Crystal  Symmetry  Case  Method  Remark  Result
niobium phosphide  I4_1md, #109  holes in the valence band  HSE06 + SOC  -  600 K Seebeck coefficient when doped to 1e+18 carriers per cubic centimeter -10 uV/K; 600 K Seebeck coefficient when doped to 1e+19 carriers per cubic centimeter -5 uV/K; 600 K Seebeck coefficient when doped to 1e+20 carriers per cubic centimeter 36 uV/K; 600 K Seebeck coefficient when doped to 1e+21 carriers per cubic centimeter 55 uV/K
KGeON  Pca21  electrons  HSE06 + SOC  -  600 K Seebeck coefficient when doped to 1e+18 carriers per cubic centimeter -455 uV/K; 600 K Seebeck coefficient when doped to 1e+19 carriers per cubic centimeter -261 uV/K; 600 K Seebeck coefficient when doped to 1e+20 carriers per cubic centimeter -99 uV/K
Bi10 Mo3 O24  C2, #5  holes in the valence band  HSE06 + SOC  The holes are so heavy that they may hop rather than move in bands, which the calculation assumes  600 K Seebeck coefficient when doped to 1e+18 carriers per cubic centimeter 789 uV/K; 600 K Seebeck coefficient when doped to 1e+19 carriers per cubic centimeter 591 uV/K; 600 K Seebeck coefficient when doped to 1e+20 carriers per cubic centimeter 392 uV/K; 600 K Seebeck coefficient when doped to 1e+21 carriers per cubic centimeter 195 uV/K
La1 S6 Y3  P2_1/m, #11  conduction-band electrons  r²SCAN + SOC  -  600 K Seebeck coefficient when doped to 1e+18 carriers per cubic centimeter -554 uV/K; 600 K Seebeck coefficient when doped to 1e+19 carriers per cubic centimeter -357 uV/K; 600 K Seebeck coefficient when doped to 1e+20 carriers per cubic centimeter -168 uV/K; 600 K Seebeck coefficient when doped to 1e+21 carriers per cubic centimeter -38 uV/K
zinc chloride  P4_2/nmc, #137  conduction-band electrons  r²SCAN + SOC  -  600 K Seebeck coefficient when doped to 1e+18 carriers per cubic centimeter -463 uV/K; 600 K Seebeck coefficient when doped to 1e+19 carriers per cubic centimeter -269 uV/K; 600 K Seebeck coefficient when doped to 1e+20 carriers per cubic centimeter -104 uV/K
Cu1 Lu1 S2  P3m1, #156  conduction-band electrons  r²SCAN + SOC  -  600 K Seebeck coefficient when doped to 1e+18 carriers per cubic centimeter -712 uV/K; 600 K Seebeck coefficient when doped to 1e+19 carriers per cubic centimeter -514 uV/K; 600 K Seebeck coefficient when doped to 1e+20 carriers per cubic centimeter -320 uV/K; 600 K Seebeck coefficient when doped to 1e+21 carriers per cubic centimeter -145 uV/K
Ca2 F6 Zn1  P2_1/c, #14  holes in the valence band  r²SCAN + SOC  The holes are so heavy that they may hop rather than move in bands, which the calculation assumes  600 K Seebeck coefficient when doped to 1e+18 carriers per cubic centimeter 854 uV/K; 600 K Seebeck coefficient when doped to 1e+19 carriers per cubic centimeter 656 uV/K; 600 K Seebeck coefficient when doped to 1e+20 carriers per cubic centimeter 457 uV/K; 600 K Seebeck coefficient when doped to 1e+21 carriers per cubic centimeter 256 uV/K
BaSr3Ca2Mo2O12  R3m  electrons  HSE06 + SOC  -  600 K Seebeck coefficient when doped to 1e+18 carriers per cubic centimeter -707 uV/K; 600 K Seebeck coefficient when doped to 1e+19 carriers per cubic centimeter -509 uV/K; 600 K Seebeck coefficient when doped to 1e+20 carriers per cubic centimeter -313 uV/K; 600 K Seebeck coefficient when doped to 1e+21 carriers per cubic centimeter -131 uV/K
Bi1 O6 Y3  R-3, #148  conduction-band electrons  HSE06 + SOC  The electrons are so heavy that they may hop rather than move in bands, which the calculation assumes  600 K Seebeck coefficient when doped to 1e+18 carriers per cubic centimeter -748 uV/K; 600 K Seebeck coefficient when doped to 1e+19 carriers per cubic centimeter -549 uV/K; 600 K Seebeck coefficient when doped to 1e+20 carriers per cubic centimeter -350 uV/K; 600 K Seebeck coefficient when doped to 1e+21 carriers per cubic centimeter -143 uV/K
O7 Sc3 V1  C222_1, #20  holes in the valence band  HSE06 + SOC  -  600 K Seebeck coefficient when doped to 1e+18 carriers per cubic centimeter 699 uV/K; 600 K Seebeck coefficient when doped to 1e+19 carriers per cubic centimeter 501 uV/K; 600 K Seebeck coefficient when doped to 1e+20 carriers per cubic centimeter 310 uV/K; 600 K Seebeck coefficient when doped to 1e+21 carriers per cubic centimeter 153 uV/K
Ca1 F5 In1  C2/c, #15  holes in the valence band  HSE06 + SOC  -  600 K Seebeck coefficient when doped to 1e+18 carriers per cubic centimeter 808 uV/K; 600 K Seebeck coefficient when doped to 1e+19 carriers per cubic centimeter 609 uV/K; 600 K Seebeck coefficient when doped to 1e+20 carriers per cubic centimeter 411 uV/K; 600 K Seebeck coefficient when doped to 1e+21 carriers per cubic centimeter 217 uV/K
Mg1 O3 Zn2  Cc, #9  holes in the valence band  HSE06 + SOC  -  600 K Seebeck coefficient when doped to 1e+18 carriers per cubic centimeter 793 uV/K; 600 K Seebeck coefficient when doped to 1e+19 carriers per cubic centimeter 595 uV/K; 600 K Seebeck coefficient when doped to 1e+20 carriers per cubic centimeter 398 uV/K; 600 K Seebeck coefficient when doped to 1e+21 carriers per cubic centimeter 209 uV/K
rhombohedral bismuth triiodide  -  conduction-band electrons  r²SCAN + SOC  -  600 K Seebeck coefficient when doped to 1e+18 carriers per cubic centimeter -612 uV/K; 600 K Seebeck coefficient when doped to 1e+19 carriers per cubic centimeter -414 uV/K; 600 K Seebeck coefficient when doped to 1e+20 carriers per cubic centimeter -221 uV/K; 600 K Seebeck coefficient when doped to 1e+21 carriers per cubic centimeter -57 uV/K
F4 La1 Rb1  Pnma, #62  holes in the valence band  r²SCAN + SOC  The holes are so heavy that they may hop rather than move in bands, which the calculation assumes  600 K Seebeck coefficient when doped to 1e+18 carriers per cubic centimeter 871 uV/K; 600 K Seebeck coefficient when doped to 1e+19 carriers per cubic centimeter 672 uV/K; 600 K Seebeck coefficient when doped to 1e+20 carriers per cubic centimeter 474 uV/K; 600 K Seebeck coefficient when doped to 1e+21 carriers per cubic centimeter 275 uV/K
SrUO4  R-3m  electrons  HSE06 + SOC  The electrons are so heavy that they may hop rather than move in bands, which the calculation assumes  600 K Seebeck coefficient when doped to 1e+18 carriers per cubic centimeter -856 uV/K; 600 K Seebeck coefficient when doped to 1e+19 carriers per cubic centimeter -658 uV/K; 600 K Seebeck coefficient when doped to 1e+20 carriers per cubic centimeter -459 uV/K; 600 K Seebeck coefficient when doped to 1e+21 carriers per cubic centimeter -260 uV/K
Ag2 Ba1 F8 Ti1  P2/m, #10  conduction-band electrons  HSE06 + SOC  The electrons are so heavy that they may hop rather than move in bands, which the calculation assumes  600 K Seebeck coefficient when doped to 1e+18 carriers per cubic centimeter -799 uV/K; 600 K Seebeck coefficient when doped to 1e+19 carriers per cubic centimeter -600 uV/K; 600 K Seebeck coefficient when doped to 1e+20 carriers per cubic centimeter -402 uV/K; 600 K Seebeck coefficient when doped to 1e+21 carriers per cubic centimeter -208 uV/K
thallium lead iodide  Cmcm, #63  conduction-band electrons  r²SCAN + SOC  -  600 K Seebeck coefficient when doped to 1e+18 carriers per cubic centimeter -456 uV/K; 600 K Seebeck coefficient when doped to 1e+19 carriers per cubic centimeter -263 uV/K; 600 K Seebeck coefficient when doped to 1e+20 carriers per cubic centimeter -107 uV/K; 600 K Seebeck coefficient when doped to 1e+21 carriers per cubic centimeter -71 uV/K
Ag2PtF6  R-3  holes  r²SCAN + SOC  The holes are so heavy that they may hop rather than move in bands, which the calculation assumes  600 K Seebeck coefficient when doped to 1e+18 carriers per cubic centimeter 906 uV/K; 600 K Seebeck coefficient when doped to 1e+19 carriers per cubic centimeter 707 uV/K; 600 K Seebeck coefficient when doped to 1e+20 carriers per cubic centimeter 509 uV/K; 600 K Seebeck coefficient when doped to 1e+21 carriers per cubic centimeter 311 uV/K
As1 Mg1 P1 Sn1  Cc, #9  conduction-band electrons  r²SCAN + SOC  -  600 K Seebeck coefficient when doped to 1e+18 carriers per cubic centimeter -346 uV/K; 600 K Seebeck coefficient when doped to 1e+19 carriers per cubic centimeter -176 uV/K; 600 K Seebeck coefficient when doped to 1e+20 carriers per cubic centimeter -138 uV/K; 600 K Seebeck coefficient when doped to 1e+21 carriers per cubic centimeter -105 uV/K
Ba4Bi2O  I4/mmm  holes  HSE06 + SOC  -  600 K Seebeck coefficient when doped to 1e+18 carriers per cubic centimeter 426 uV/K; 600 K Seebeck coefficient when doped to 1e+19 carriers per cubic centimeter 251 uV/K; 600 K Seebeck coefficient when doped to 1e+20 carriers per cubic centimeter 91 uV/K
B2 Cu2 S3 Se1  C2, #5  holes in the valence band  HSE06 + SOC  -  600 K Seebeck coefficient when doped to 1e+18 carriers per cubic centimeter 596 uV/K; 600 K Seebeck coefficient when doped to 1e+19 carriers per cubic centimeter 400 uV/K; 600 K Seebeck coefficient when doped to 1e+20 carriers per cubic centimeter 225 uV/K; 600 K Seebeck coefficient when doped to 1e+21 carriers per cubic centimeter 117 uV/K
Mg2HgSe3  Cc  holes  HSE06 + SOC  -  600 K Seebeck coefficient when doped to 1e+18 carriers per cubic centimeter 665 uV/K; 600 K Seebeck coefficient when doped to 1e+19 carriers per cubic centimeter 468 uV/K; 600 K Seebeck coefficient when doped to 1e+20 carriers per cubic centimeter 275 uV/K; 600 K Seebeck coefficient when doped to 1e+21 carriers per cubic centimeter 107 uV/K
perovskite sodium magnesium hydride  -  holes in the valence band  r²SCAN + SOC  -  600 K Seebeck coefficient when doped to 1e+18 carriers per cubic centimeter 656 uV/K; 600 K Seebeck coefficient when doped to 1e+19 carriers per cubic centimeter 459 uV/K; 600 K Seebeck coefficient when doped to 1e+20 carriers per cubic centimeter 271 uV/K; 600 K Seebeck coefficient when doped to 1e+21 carriers per cubic centimeter 142 uV/K
copper magnesium tin selenide  I-4, #82  conduction-band electrons  r²SCAN + SOC  The undoped crystal's own electrons and holes change the coefficient by 10 μV/K or more up to 10¹⁸ per cm³ at 600 K and up to 10¹⁹ at 900 K, and the second set's often at heavier doping and lower temperature too. Those values hang on the gap, and on giving electrons and holes the same relaxation time. r2SCAN usually makes a gap too narrow. HSE06 gives these bands a gap of 0.93 eV  600 K Seebeck coefficient when doped to 1e+18 carriers per cubic centimeter -183 uV/K; 600 K Seebeck coefficient when doped to 1e+19 carriers per cubic centimeter -153 uV/K; 600 K Seebeck coefficient when doped to 1e+20 carriers per cubic centimeter -112 uV/K